First-principles data

With r2SCAN, we obtain for Mg2TeO5 (space group C2/c) a bulk modulus of 140 GPa.